With HISS+SOC, we obtain for tetragonal Au2 Be1 Ge1 O4 (space group I-4) a cell volume V of 189.6 Å³ and a number of formula units Z of 2.
With MACE-MPA-0 (machine-learned potential), we obtain for cubic Co3 Ti1 (space group Fm-3m) a unit cell volume of 190.0 Å³ and a number of atoms in the cell of 16.
With r2SCAN, we obtain for SrPd2As2 (space group I4/mmm) a unit-cell volume of 199.3 Å³ and a number of formula units Z of 2.
With r2SCAN, we obtain for monoclinic Mo1 Pd4 Pt1 (space group P2/m) a unit cell volume of 89.88 Å³, a number of atoms in the cell of 6 and a volume per atom of 14.98 Å³.
With WC, we obtain for rhombohedral B3 Nb1 (space group R-3m) a cell volume (hexagonal axes, 24 atoms) of 234.4 Å³.
With r2SCAN, we obtain for tetragonal C3 Sc1 Ti2 (space group I4/mmm) a unit cell volume of 130.9 Å³, a number of atoms in the cell of 12 and a volume per atom of 10.91 Å³.
Calculations on ScHfFe4 (space group F-43m) with PBE yield a volume of the unit cell of 339.4 Å³ and a number of atoms in the cell of 24.
With rev-vdW-DF2, we obtain for monoclinic P2 S1 Se1 Te1 (space group C2/m) a unit cell volume (20 atoms) of 467.0 Å³ and a volume per atom of 23.35 Å³.
Calculations on orthorhombic Pd2 Ru1 Te2 (space group Ibam) with r2SCAN yield a volume of the unit cell (20 atoms) of 390.0 Å³.
Calculations on Cr5Pt (space group Cmmm) with r2SCAN (remark: doubtful) yield a unit cell volume of 166.4 Å³ and a number of atoms in the cell of 12.
Calculations on trigonal Ba1 Bi2 O6 (space group P-31m) with PBEsol+D3(BJ) yield a cell volume V of 156.7 Å³ and a number of formula units Z of 1.
With r2SCAN, we obtain for orthorhombic C4 Ge1 Pb5 (space group Imm2) a cell volume V (Z = 2) of 419.4 Å³.
With PET-MAD-S 1.6 (machine-learned potential), we obtain for tetragonal Ag1 Cu1 Ge1 S4 Zn1 (space group I-4) a conventional cell volume (16 atoms) of 319.7 Å³.
With PBEsol+D3(BJ), we obtain for tetragonal Cd1 Pb1 Se1 Te1 (space group P4/mmm) a unit cell volume of 108.1 Å³, a number of formula units Z of 1 and a volume per atom of 27.02 Å³.
Calculations on orthorhombic Ba1 O8 Sr3 (space group Fmmm) with HSE06 yield a unit-cell volume of 766.8 Å³ and a number of atoms in the cell of 48.
With r2SCAN+rVV10, we obtain for monoclinic Br5 Sn1 Y3 (space group C2/m) a volume of the conventional unit cell of 1158 Å³, a number of atoms in the cell of 36 and a volume per atom of 32.16 Å³.